| crystal | space group | system | method | remark | result |
|---|---|---|---|---|---|
| ZnCa$_{4}$O$_{5}$ | #79 | - | rigid-ion Morse (force field) | - | lowest optical phonon frequency at Γ (imaginary shown as negative) 108.1 cm^-1 |
| Ru$_{3}$CuNi$_{2}$Pt$_{2}$ | #69 | biaxially strained by -1% in the (001) plane | DFT-r2SCAN | - | lowest optical phonon frequency at Γ (imaginary shown as negative) 46.48 cm^-1 |
| CaAuCd3 | I4mm | - | PET-OMat-S (machine-learned potential) | - | lowest optical phonon frequency at Γ (imaginary shown as negative) 52.19 cm^-1 |
| Sn$_{2}$Pd$_{2}$Sr | #12 | - | DFT-PBEsol | - | lowest optical phonon frequency at Γ (imaginary shown as negative) 62.87 cm^-1 |
| Y$_{3}$LaO$_{6}$ | #146 | - | r2SCAN+D3(BJ)-ATM | - | lowest optical phonon frequency at Γ (imaginary shown as negative) 129.4 cm^-1; ⟨ε$_{∞}$⟩ 3.998; directionally averaged long-wavelength refractive index 2.000; refractive index difference n$_{e}$ − n$_{o}$ -0.054 |
| In2Al4P3As3 | P3m1 | -2% biaxial strain in the (0001) plane | PET-OMAD-S (machine-learned potential) | - | lowest optical phonon frequency at Γ (imaginary shown as negative) 31.26 cm^-1 |
| Bi$_{2}$HgInAs$_{2}$ | #6 | cell parameters taken from CdHgBi$_{2}$As$_{2}$ | DFT-r2SCAN | doubtful: this method may have relaxed the cell to another structure than the given one | lowest optical phonon frequency at Γ (imaginary shown as negative) 36.83 cm^-1 |
| SnCd$_{2}$SiP$_{4}$ | #121 | cell parameters taken from Cd$_{2}$SnSiAs$_{4}$ | MACE-MPA-0 (machine-learned potential) | - | lowest optical phonon frequency at Γ (imaginary shown as negative) 55.37 cm^-1 |
| Co$_{3}$VSe$_{4}$ | #215 | - | PET-OMat-S (machine-learned potential) | - | lowest optical phonon frequency at Γ (imaginary shown as negative) 58.97 cm^-1 |
| Zn5Se3STe | Cm | +1% biaxial strain in the (001) plane | DFT-r2SCAN | - | lowest optical phonon frequency at Γ (imaginary shown as negative) 51.61 cm^-1; ⟨ε$_{∞}$⟩ 6.568; directionally averaged long-wavelength refractive index 2.563 |
| In$_{5}$Pd$_{2}$Sr | #12 | cell parameters taken from SrCu$_{2}$In$_{5}$ | MACE-MPA-0 (machine-learned potential) | - | lowest optical phonon frequency at Γ (imaginary shown as negative) 50.24 cm^-1 |
| Cs2PbClBr5 | I4mm | - | DFT-PBEsol | - | lowest optical phonon frequency at Γ (imaginary shown as negative) 22.20 cm^-1 |
| PdFrS$_{2}$ | #63 | - | DFT-r2SCAN | - | lowest optical phonon frequency at Γ (imaginary shown as negative) 18.76 cm^-1 |
| ordered Ge$_{0.75}$Si$_{0.25}$ | #11 | biaxially strained by -1% in the (001) plane | DFT-PBEsol | - | lowest optical phonon frequency at Γ (imaginary shown as negative) 46.81 cm^-1 |
| Ga$_{2}$RhZn$_{3}$ | #71 | - | DFT-HSE06 | - | lowest optical phonon frequency at Γ (imaginary shown as negative) 47.45 cm^-1 |
| RbHS | #87 | - | DFT-r2SCAN | - | lowest optical phonon frequency at Γ (imaginary shown as negative) 45.61 cm^-1; ⟨ε$_{∞}$⟩ 3.115; directionally averaged long-wavelength refractive index 1.765 |
| CsIO$_{3}$ | #160 | - | DFT-PBEsol | - | lowest optical phonon frequency at Γ (imaginary shown as negative) 78.54 cm^-1 |
| β-InSe | - | uniaxial strain ε = -1% along [1$\bar{1}$00] | rVV10 | - | lowest optical phonon frequency at Γ (imaginary shown as negative) 16.02 cm^-1 |
| InKSe$_{2}$ | #164 | - | vdW-DF3-opt1 | - | lowest optical phonon frequency at Γ (imaginary shown as negative) 90.06 cm^-1 |
| Sr2SeTe | P4/mmm | - | DFT-r2SCAN | - | lowest optical phonon frequency at Γ (imaginary shown as negative) 56.48 cm^-1; Tr(κ$_{L}$)/3 at 300 K 5.435 W/(m·K); lattice thermal conductivity perpendicular to the c axis at 300 K 5.715 W/(m·K); c-axis lattice thermal conductivity at 300 K 4.874 W/(m·K); κ$_{l}$,avg (300 K, no isotope scattering) 5.557 W/(m·K) |
| Al$_{4}$GaInP$_{2}$As$_{4}$ | #8 | biaxially strained by +1% in the (100) plane | DFT-r2SCAN | - | lowest optical phonon frequency at Γ (imaginary shown as negative) 71.51 cm^-1; ⟨ε$_{∞}$⟩ 8.843; directionally averaged long-wavelength refractive index 2.974 |
| chalcopyrite GaCuTe$_{2}$ | #122 | uniaxial strain ε = +2% along [100] | PET-OMat-S (machine-learned potential) | - | lowest optical phonon frequency at Γ (imaginary shown as negative) 52.90 cm^-1 |
| YTaN2O | Ima2 | - | DFT-r2SCAN | - | lowest optical phonon frequency at Γ (imaginary shown as negative) 81.62 cm^-1; ⟨ε$_{∞}$⟩ 8.515; directionally averaged long-wavelength refractive index 2.918 |
| spinel Ga$_{2}$ZnO$_{4}$ | - | - | GFN1-xTB (tight binding) | - | lowest optical phonon frequency at Γ (imaginary shown as negative) 69.85 cm^-1 |